Computed values

Al3C6Zr4 (space group P63/mmc) by r²SCAN → unit cell volume (26 atoms) 320.8 Å³
AgBiCrMoO8 (space group I-4) by CHGNet 0.3.0 (machine-learned potential) → cell volume V 325.0 Å³, number of atoms in the cell 24, volume per atom 13.54 Å³